Calculated properties

1. La$_2$Ni$_{15}$Cu$_2$ [R$\bar{3}$m]: r2SCAN unit cell volume (hexagonal axes, 57 atoms) 731.9 Å³
2. CoHfF$_6$ [R$\bar{3}$]: PET-OMat-S (machine-learned potential) unit-cell volume (hexagonal axes, Z = 3) 396.3 Å³
3. rutile-type WO$_2$: PBEsol cell volume V (6 atoms) 65.61 Å³, volume per atom 10.94 Å³
4. InAs [C2/m]: PBEsol unit cell volume 87.61 Å³, number of formula units Z 2
5. AuAlS2 [Pccm]: optB88-vdW unit cell volume (Z = 2) 182.3 Å³, volume per atom 22.78 Å³
6. KNiCoTe$_2$ [I$\bar{4}$m2]: r2SCAN cell volume V 243.9 Å³, number of formula units Z 2
7. Li$_2$MgGeS$_4$ [Pmn2$_1$]: r2SCAN conventional cell volume (Z = 2) 332.6 Å³, volume per atom 20.79 Å³
8. Zr$_5$As$_3$O [P6$_3$/mcm]: r2SCAN unit-cell volume 307.6 Å³, number of atoms in the cell 18, volume per atom 17.09 Å³
9. V$_3$GaC [Cmcm]: r²SCAN+rVV10 conventional cell volume (Z = 4) 238.0 Å³
10. Nb2C [Pnnm]: r2SCAN cell volume V 83.98 Å³, number of atoms in the cell 6
11. TaVNi$_2$B$_6$ [Amm2]: r2SCAN unit-cell volume 176.0 Å³, number of formula units Z 2
12. MoPt$_3$ [R$\bar{3}$m]: MACE-MPA-0 (machine-learned potential) volume of the conventional unit cell (hexagonal axes, 12 atoms) 187.0 Å³
13. HfPt$_2$CdAs$_2$ [I$\bar{4}$2d]: r2SCAN unit cell volume (Z = 4) 478.1 Å³, volume per atom 19.92 Å³
14. W2MoSi6 [C222]: r²SCAN+rVV10 cell volume V (Z = 2) 238.8 Å³, volume per atom 13.27 Å³
15. MgCd2Zn3O6 [P3m1]: HSE06 cell volume (Z = 1) 160.5 Å³, volume per atom 13.38 Å³
16. MoRhPt [I4mm]: PBEsol unit cell volume 86.98 Å³, number of atoms in the cell 6, volume per atom 14.50 Å³